At the r2SCAN level, a carbon–chlorine defect pair (CO–ClO) in β-Ga2O3 in C2/m shows an E_bind for (C_O-Cl_O)^{+} formed from C_O^{0} + Cl_O^{+} (positive means attraction) of 0.18 eV and an E_bind for (C_O-Cl_O)^{-} formed from C_O^{2-} + Cl_O^{+} (positive means attraction) of 1.37 eV.